1. monoclinic Li4ScSbO6 (C2, #5): r2SCAN volume of the unit cell (Z = 2) 233.3 Å³
2. hexagonal TiV2AlC2 (P63/mmc, #194): HSE06 volume of the unit cell (Z = 2) 133.2 Å³, volume per atom 11.10 Å³
3. orthorhombic Zr5Sb2 (Ibam, #72): r2SCAN volume of the unit cell (Z = 4) 635.0 Å³
4. monoclinic carbon disulphide (CS2) (C2/c, #15): HSE06+D3(BJ) volume of the unit cell 316.1 Å³, number of formula units Z 4